First-principles data

Formula  Space group  Case  Method  Result
Ir8Si  I4/mmm, tetragonal  -  MACE-MPA-0 (machine-learned potential)  shear modulus (Hill average) 133.7 GPa; Young's modulus (Hill average) 359.4 GPa; elastic constant C11 578.2 GPa; elastic constant C12 255.2 GPa; elastic constant C13 315.8 GPa; elastic constant C33 524.7 GPa
Mg2KRb3F9  P-3m1, trigonal  -  r2SCAN meta-GGA  nearest neighbours (Mg–F) 1.96 Å; nearest neighbours (K–F) 2.49 Å; nearest neighbours (Rb–F) 2.96 Å
La2AsTe  R3m, rhombohedral  I substitutional on Te, substitution level 1/13  DFT (PBEsol)  substitution energy 0.14 eV
ordered Hf0.5Zr1.5V2C3N  Pm, monoclinic  -  DFT (PBEsol)  volume 10.4 Å³/atom
Bi2ClF5  Immm, orthorhombic  -  r2SCAN meta-GGA  energy above hull 17 meV/atom; cohesive energy 3.63 eV/atom; density 7.15 g/cm³; formation energy with spin-orbit coupling -2.199 eV/atom
trigonal Te  P3121, trigonal  substitutional F atom  HSE06 hybrid DFT  transition level above valence band (+1/0) 0.26 eV; transition level above valence band (0/-1) 0.29 eV
CaLaO4B  Pnma, orthorhombic  -  r2SCAN meta-GGA  electrons per atom (filled shells, La 5d) 1.1; band centre from the valence band top (filled shells, La 5d) -2.12 eV; electrons per atom (filled shells, La 4f) 0.2; band centre from the valence band top (filled shells, La 4f) -1.05 eV; electrons per atom (filled shells, B 2p) 1.0; band centre from the valence band top (filled shells, B 2p) -4.11 eV
Tl2PbZrTe4  C2/c  -  r2SCAN+rVV10  electrons per atom (filled shells, Tl 6s) 1.9; band centre from the valence band top (filled shells, Tl 6s) -5.57 eV; electrons per atom (filled shells, Tl 6p) 1.1; electrons per atom (filled shells, Pb 6s) 1.9; band centre from the valence band top (filled shells, Pb 6s) -8.21 eV; electrons per atom (filled shells, Pb 6p) 1.8
ordered Na0.5Li0.5GdF4  Cmcm, orthorhombic  -  r2SCAN meta-GGA  energy above hull 24 meV/atom; cohesive energy 5.43 eV/atom; density 5.21 g/cm³
MgZnSn  P63mc  -  r2SCAN meta-GGA  resistivity times mean free path along worst axis 27.1 ×10⁻¹⁶ Ω m²
Zr8Pt4Zn3Hg  Immm  -1.5% biaxial strain in the (001) plane  DFT (PBEsol)  density of states within about 0.4 eV of the Fermi level 0.989 states/eV per atom; energy relative to the unstrained cell 1.809 meV/atom; mean in-plane stress, positive in tension -1.202 GPa
TiCu4Se4  I-42m, tetragonal  -  r2SCAN meta-GGA  largest shear thickness coupling k2 0.6 %; largest clamped film e31f 0.14 C/m²; largest harvesting figure 0.21 GPa